| crystal | space group | system | theory | result |
|---|---|---|---|---|
| TaW<sub>2</sub>NbP<sub>4</sub> | P-6m2, #187 | - | PBEsol+DMFT | γ 8.320 mJ/(mol K²) |
| BaZn2 | C2/c | - | r2SCAN meta-GGA | Cv (T = 50 K) 44.4 J/(mol K); Cv (T = 100 K) 64.5 J/(mol K); Cv (T = 200 K) 72.0 J/(mol K); Cv (T = 298 K) 73.5 J/(mol K); Cv (T = 600 K) 74.4 J/(mol K); Cv (T = 1000 K) 74.7 J/(mol K) |
| FeCoAl<sub>2</sub> | Fm-3m, #225 | at 5 GPa | DFT (PBEsol) | lowest optical phonon frequency at Γ (imaginary shown as negative) 254.2 cm-1; directionally averaged linear coefficient of thermal expansion (CTE) at 300 K 7.790 ppm/°C; Grüneisen parameter at 300 K 1.557; heat capacity C<sub>p</sub> at 300 K 87.28 J/(mol K); S(298.15 K) 82.24 J/(mol K) |
| Bi3InSe6 | R3m | - | r2SCAN+rVV10 | Cv (T = 50 K) 125 J/(mol K); Cv (T = 100 K) 201 J/(mol K); Cv (T = 200 K) 235 J/(mol K); Cv (T = 298 K) 243 J/(mol K); Cv (T = 600 K) 248 J/(mol K); Cv (T = 1000 K) 249 J/(mol K) |
| MnPd<sub>2</sub>O<sub>6</sub> | P-31m, #162 | - | r2SCAN+rVV10 | Cv (T = 50 K) 15.3 J/(mol K); Cv (T = 100 K) 43.2 J/(mol K); Cv (T = 200 K) 110.7 J/(mol K); Cv (T = 298 K) 156.6 J/(mol K); Cv (T = 600 K) 203.4 J/(mol K); Cv (T = 1000 K) 216.9 J/(mol K) |
| TbMn<sub>6</sub>Ge<sub>6</sub> | P6/mmm, #191 | - | r2SCAN meta-GGA | E_above_hull 38 meV per atom; density of states at the Fermi level 0.26 per eV per atom; unenhanced Sommerfeld coefficient γ 7.9 mJ/(mol K²); ρ 8.09 g/cm³; μ<sub>net</sub> without 4f moments 0.00 μB per formula unit |
| TiCo<sub>2</sub>Cu | Fm-3m, #225 | - | r2SCAN meta-GGA | E_above_hull 118 meV per atom; energy of cohesion 4.59 eV per atom; density of states at the Fermi level 0.57 per eV per atom; unenhanced Sommerfeld coefficient γ 5.40 mJ/(mol K²); ρ 7.84 g/cm³ |
| Mg<sub>2</sub>Zr<sub>3</sub>Au<sub>3</sub> | P6<sub>3</sub>/mcm, #193 | - | r2SCAN meta-GGA | E_above_hull 6 meV per atom; energy of cohesion 4.37 eV per atom; density of states at the Fermi level 0.50 per eV per atom; unenhanced Sommerfeld coefficient γ 9.36 mJ/(mol K²); ρ 9.58 g/cm³; ΔE<sub>f</sub> with SOC -0.566 eV per atom |